DFT results

r2SCAN run on Al₃Cu₂NiScZr₂ [No. 38] finished: elastic constant (C11) = 172 GPa, elastic constant (C12) = 108 GPa, elastic constant (C13) = 100 GPa, elastic constant (C22) = 195 GPa, elastic constant (C23) = 77.8 GPa, elastic constant (C33) = 204 GPa
PBEsol + SOC run on Sn₂Y [No. 63] finished: root mean square Fermi speed = 0.72 ×10⁶ m/s, coupling weighted logarithmic mean phonon energy = 12 meV, coupling weighted root mean square phonon energy = 14 meV, lambda times mean square phonon energy = 76 meV², phonon energy below which half of lambda lies = 12 meV, highest phonon energy = 24 meV
r2SCAN run on Al₃Ca₃Ge₂Zn [No. 189] finished: states at the Fermi level = 0.30 per eV per atom
r2SCAN with HSE06 band edges run on ordered Mg₀.₈Cd₀.₂S [No. 119], Cd on the Mg site, site 4e at 0 0 0.2, in the growth that favours it most finished: formation energy with Fermi level at valence band top (charge +2) = 0.44 eV, formation energy with Fermi level at valence band top (charge +1) = -0.05 eV, formation energy with Fermi level at valence band top (charge 0) = -0.02 eV
r2SCAN + SOC run on RbCdAsO4 [R-3] finished: r2SCAN gap with the coupling = 3.00 eV
r2SCAN+U run on Mg₁₄MnNiO₁₆ [No. 123], at 600 K finished: lattice thermal conductivity within one 100 nm grain (a) = 7.6 W/(m K), lattice thermal conductivity within one 100 nm grain (b) = 7.6 W/(m K), lattice thermal conductivity within one 100 nm grain (c) = 8.2 W/(m K)
PET-OMAD-S (machine-learned potential) run on CaMgZn2Bi2N6 [P1] finished: formation energy = 0.04 eV per atom
r2SCAN+rVV10 run on GaRhSe3 [Pnma], at 300 K finished: cubic forces at classical thermal displacements percent of harmonic = 16, four phonon percent of heat carrying phonons scattering = 5, tunnelling percent of conductivity = 1